{"formula": "PdPt2Cu", "sg": "P4/mmm", "xc": "r²SCAN", "ε2 at 3 eV excluding the intraband (Drude) term": 11, "ε2 at 5 eV excluding the intraband (Drude) term": 4.5}
{"formula": "RuPtO4", "sg": "Cmmm", "case": "+1.2% biaxial strain in the (001) plane", "xc": "HISS", "remark": "doubtful: the run may have ended in a false, metastable or unconverged electronic or spin state", "calculated smallest direct gap [eV]": 0.860}
{"formula": "hexagonal Pt₂Si₃", "sg": "No. 194", "case": "(0001) slab, Si-terminated, with Pt beneath", "xc": "r²SCAN", "vertical relaxation of surface silicon (negative towards the centre of the slab) [Å]": -0.22}
{"formula": "cubic Ge₄La₃Rh₄", "sg": "No. 217", "xc": "r²SCAN", "volume-normalised absorption cross-section of a small spherical particle in water over 400–700 nm [μm²/μm³]": 14, "volume-normalised absorption cross-section of a small spherical particle in water over 700–1350 nm [μm²/μm³]": 4.4}
{"formula": "monoclinic CLa₄S₂Se", "sg": "No. 10", "xc": "r2SCAN+rVV10", "mean ε2 over 800–2500 nm (interband only, no Drude term)": 9.0}
{"formula": "petedunnite (CaO₆Si₂Zn)", "sg": "No. 15", "case": "F_O defect, 8f site at (0.14, 0.25, 0.68), most favorable growth conditions for the defect", "xc": "r2SCAN with HSE06 band edges", "defect formation energy at mid-gap [eV]": 0.65}
{"formula": "monoclinic Ac₂MnS₆Sb", "sg": "No. 14", "xc": "r²SCAN", "occupied Sb 5s band center relative to the Fermi level [eV]": -8.60, "number of 5p electrons per antimony atom in filled states": 2.3, "number of 3p electrons per sulfur atom in filled states": 4.7, "occupied S 3p band center relative to the Fermi level [eV]": -2.69}
{"formula": "tetragonal CaGa₄", "sg": "No. 139", "xc": "MS-B86bl", "V/N [A^3/atom]": 20.5}
{"formula": "AmMoO5", "sg": "P21/c", "xc": "r²SCAN", "magnetic moment [μB/atom]": 0.71}
{"formula": "monoclinic Ag₂In₂S₃Se", "sg": "No. 5", "xc": "HSE06", "calculated electronic band gap [eV]": 1.33}
{"formula": "Er7Ni2Te2", "sg": "Imm2", "xc": "r²SCAN", "B [GPa]": 65.1}
{"formula": "Si₃N₄(10-10) [P6₃/m]/YCrO₃(001) [Pnma] interface", "xc": "r2SCAN+rVV10", "work of separation [J m-2]": 2.33, "shortest interatomic distance across the interface [Å]": 1.65}
{"formula": "SrCo2Ga", "sg": "R-3m", "xc": "r2SCAN with spin–orbit coupling", "m_orb(Co) for M ∥ c [Bohr magnetons]": 0.063, "local orbital moment on Co for spin quantisation along the a axis [Bohr magnetons]": 0.066}
{"formula": "monoclinic Hf₃N₆NbTi₂", "sg": "No. 8", "xc": "linear response in r2SCAN", "dimensionless e-ph coupling constant": 0.84}
{"formula": "Zn(0001) [P6₃/mmc]/Sn₂S₃(001) [Pnma] interface", "xc": "r2SCAN+rVV10", "remark": "this method failed a lab check: work of separation", "work of separation [J m-2]": 0.40}
{"formula": "tetragonal Ir₄Sb₃SnSr₂", "sg": "No. 115", "xc": "r²SCAN", "intraband plasma frequency [eV]": 3.48, "r.m.s. Fermi speed [×10⁵ m/s]": 5.19, "ρ0 × λ [×10⁻¹⁶ Ω m²]": 22.2, "ωp,min [eV]": 1.87, "plasma frequency along the direction where it is highest [eV]": 4.05, "product of resistivity and electron mean free path along the most favourable axis [×10⁻¹⁶ Ω m²]": 16.2}
{"formula": "IrPdB", "sg": "Fdd2", "case": "dilute Y solute", "xc": "r²SCAN", "remark": "it replaces Pd; with a chemical potential of -0.4 eV for the replaced atom", "impurity solution energy relative to its pure element [eV]": -2.76}
{"formula": "hexagonal NbZn₁₅", "sg": "No. 187", "xc": "r²SCAN", "electric field gradient Vzz at Nb [×10²¹ V/m²]": 2.50, "Nb quadrupolar asymmetry parameter ηQ": 0.00, "size of the Nb NMR quadrupolar coupling CQ [MHz]": 19.3, "highest pure quadrupole resonance frequency of niobium [MHz]": 3.22}
{"formula": "amorphous Sb32As28S40", "xc": "r2SCAN with HSE06's shift", "remark": "a learned potential made the glass; this method failed a lab check: Tauc gap, between like materials", "calculated Tauc optical gap [eV]": 1.101}
{"formula": "TlSmSe2", "sg": "R-3m", "xc": "r2SCAN+rVV10", "number of 6s electrons per thallium atom in filled states": 1.9, "centroid of the occupied Tl 6s PDOS (E_VBM = 0) [eV]": -4.89, "number of 6p electrons per thallium atom in filled states": 0.9, "number of 5d electrons per samarium atom in filled states": 1.8, "number of 4p electrons per selenium atom in filled states": 4.6, "centroid of the occupied Se 4p PDOS (E_VBM = 0) [eV]": -2.58}
{"formula": "hexagonal Bi₃NiO₆", "sg": "No. 193", "xc": "r2SCAN+U+rVV10", "mass density [g cm⁻³]": 8.09, "energy relative to the most stable decomposition products [meV per atom]": 231, "density of states at the Fermi level [per eV per atom]": 0.37}
{"formula": "tetragonal CrMoO₆Si", "sg": "No. 102", "case": "T = 300 K", "xc": "r2SCAN+U", "phononic part of the thermal conductivity [W/(m·K)]": 31, "lattice thermal conductivity κl in the absence of isotopic disorder [W/(m·K)]": 32, "lattice contribution to the thermal conductivity with 100 nm grains [W/(m·K)]": 14, "lattice thermal diffusivity [mm²/s]": 11, "heat capacity at constant volume (Cv) [MJ/(m³ K)]": 2.89, "heat-capacity-weighted relative anharmonic linewidth (% of phonon frequency)": 0.72}
{"formula": "hexagonal Br₉Cr₂Rb₃", "sg": "No. 194", "xc": "r2SCAN+U+rVV10", "nearest-neighbour Cr–Br distance [Å]": 2.45, "nearest-neighbour Rb–Br distance [Å]": 3.57}
{"formula": "monoclinic Li₃Pa₂Se₆Tl", "sg": "No. 12", "xc": "r2SCAN+rVV10", "E_above_hull [meV per atom]": 74, "cohesive energy (E_coh) [eV/atom]": 4.45, "mass density [g cm⁻³]": 6.23, "ΔHf (incl. SOC) [eV/atom]": -1.336}
{"formula": "β-tellurium dioxide", "sg": "No. 61", "case": "p-type conduction", "xc": "r2SCAN with spin–orbit coupling", "900 K Seebeck coefficient when doped to 1e+18 carriers per cubic centimeter [μV/K]": 659, "900 K Seebeck coefficient when doped to 1e+19 carriers per cubic centimeter [μV/K]": 461, "900 K Seebeck coefficient when doped to 1e+20 carriers per cubic centimeter [μV/K]": 267, "900 K Seebeck coefficient when doped to 1e+21 carriers per cubic centimeter [μV/K]": 99}
{"formula": "tetragonal Br₅IPtTl₂", "sg": "No. 107", "xc": "PBEsol", "remark": "doubtful", "mean electronic dielectric constant ε∞": 6.152, "direction-averaged n(0)": 2.480}
{"formula": "tetragonal AuNbZn₂", "sg": "No. 123", "xc": "r²SCAN", "electric field gradient Vzz at Nb [×10²¹ V/m²]": 7.20, "Nb quadrupolar asymmetry parameter ηQ": 0.00, "size of the Nb NMR quadrupolar coupling CQ [MHz]": 55.7, "highest pure quadrupole resonance frequency of niobium [MHz]": 9.29, "electric field gradient Vzz at Zn [×10²¹ V/m²]": -2.07, "Zn quadrupolar asymmetry parameter ηQ": 0.00}
{"formula": "ordered Hf₀.₅Zr₀.₅O₂", "sg": "No. 7", "case": "Y_Hf-Y_Hf, chemically ordered alloy", "xc": "HSE06", "remark": "the host may rearrange around Y_Hf–Y_Hf(+2)", "defect magnetic moment μ in the q = +2 state [Bohr magnetons]": 2}
{"formula": "rhombohedral AsO₆Y₃", "sg": "No. 148", "xc": "PBEsol", "bulk modulus B0 [GPa]": 148}
{"formula": "orthorhombic AlF₅Mg", "sg": "No. 71", "case": "(101) slab, terminated by half a layer of AlF₂, with F beneath", "xc": "r²SCAN", "specific surface energy [J m-2]": 0.75}
{"formula": "ScTiIr2", "sg": "P4/mmm", "xc": "HSE06", "remark": "doubtful: it includes the strain energy of another functional's geometry", "formation energy per atom [eV/atom]": -1.15}
{"formula": "K2Ba2BiSb", "sg": "P-4m2", "xc": "PBE0", "lowest q = 0 optical phonon frequency ν_opt (minus sign if imaginary) [cm^-1]": 29.59}